Computed values

* YBiO3 in R3c, interstitial Y: r2SCAN with HSE06 band edges free-to-bound emission linewidth at room temperature (hole capture in charge state +2) 0.71 eV
* magnesium mercury tin phosphide (MgHgSn$_{2}$P$_{4}$) in I$\bar{4}$, #82, point defect v$_{Mg}$: r2SCAN+rVV10 with HSE06 band edges (remark: further charges may be stable) free-to-bound emission linewidth at room temperature (hole capture in charge state 0) 0.22 eV
* SrThBr6 in Pmma, Li on Sr's site: r2SCAN+rVV10 with HSE06 band edges (remark: further charges may be stable) spectral width of the emission at room temperature (e⁻ capture, initial q = 0) 0.62 eV
* orthorhombic CaZrO3 in Pnma, N on O's site, site 8d at 0.2 0.56 0.7: r2SCAN with HSE06 band edges spectral width of the emission at room temperature (e⁻ capture, initial q = 0) 0.69 eV
* magnesium scandium gallium oxide (MgScGaO$_{4}$) in Imma, #74, point defect v$_{Mg}$: r2SCAN with HSE06 band edges (remark: further charges may be stable) spectral width of the emission at room temperature (e⁻ capture, initial q = -1) 0.68 eV
* Li4GeO4 in Cmcm, F on O's site, site 8f at 0 0.2 0.51: r2SCAN with HSE06 band edges free-to-bound emission linewidth at room temperature (hole capture in charge state 0) 0.90 eV
* cesium lithium titanium oxide (Cs$_{3}$LiTi$_{7}$O$_{16}$) in P1, #1, point defect v$_{Li}$: r2SCAN with HSE06 band edges (remark: further charges may be stable) spectral width of the emission at room temperature (e⁻ capture, initial q = 0) 0.75 eV
* Al$_{5}$As$_{3}$S$_{3}$ in Pmm2, #25, point defect As$_{S}$, site 2h at 0.5 0.34 0.27: r2SCAN with HSE06 band edges spectral width of the emission at room temperature (e⁻ capture, initial q = 0) 0.41 eV